Calculated properties

Within rev-vdW-DF2, dehydroxylated pyrophyllite (Al₂Si₄O₁₁) is found to have a unit cell volume of 222.6 Å³ and a number of atoms in the cell of 17. Ti₂WAl [P4/mmm] was studied in HSE, where its unit cell volume (Z = 1) equals 64.20 Å³. Within MACE-MPA-0 (machine-learned potential), LuPO₄ [P6₂22] is found to have a unit cell volume of 247.6 Å³ and a number of formula units Z of 3. RuPt₂RhAl₂ [P4̄m2] was studied in HSE, where its unit cell volume (Z = 1) equals 99.79 Å³. GaAl₅Sb₅As [Pm] was studied in SevenNet-l3i5 (machine-learned potential), where its unit cell volume equals 349.7 Å³ and its number of formula units Z equals 1. FeCoP [P6̄2m] was studied in OFR2, where its unit cell volume (9 atoms) equals 95.40 Å³. TlScS₂ [P6₃/mmc] was studied in r²SCAN+rVV10, where its unit cell volume equals 182.5 Å³ and its number of formula units Z equals 2. Within r²SCAN, HfTiMoPd [P4mm] is found to have a unit cell volume (4 atoms) of 67.48 Å³ and a volume per atom of 16.87 Å³. Ru₃NiCu₃ [Fmm2] was studied in GGA-PBEsol, where its unit cell volume equals 341.9 Å³ and its number of formula units Z equals 4. Within MACE-MPA-0 (machine-learned potential), PbSi5C3Ge3 [P3m1] is found to have a unit cell volume (Z = 1) of 193.9 Å³. ordered EuS₀.₂₅Te₀.₇₅ [C2/m] was studied in GGA-PBEsol, where its unit cell volume equals 482.0 Å³ and its number of atoms in the cell equals 16. Within GGA-PBEsol, CaZrO₃ [R3c] is found to have a unit cell volume (hexagonal axes, 30 atoms) of 391.8 Å³. Within GGA-PBEsol, Zr₂Zn₃ [Cmcm] is found to have a unit cell volume (20 atoms) of 345.2 Å³ and a volume per atom of 17.26 Å³. Within HSE, Y₂SiS [R3̄m] is found to have a unit cell volume (hexagonal axes) of 279.1 Å³, a number of formula units Z of 3 and a volume per atom of 23.25 Å³. Within HSE, ZnB₂GeN₄ [I4̄2m] is found to have a unit cell volume (16 atoms) of 132.4 Å³ and a volume per atom of 8.272 Å³. Within PET-MAD-S 1.6+D3(BJ) (machine-learned potential), Hf₃ZrSe₈ [P1̄] is found to have a unit cell volume of 604.2 Å³ and a number of formula units Z of 2.